DFT results

When GdCuO₃ (Pnma) is calculated with DFT-r2SCAN, the Cu quadrupolar coupling magnitude is 74.2 MHz and the highest zero-field quadrupole resonance frequency of the Cu nuclei is 37.1 MHz.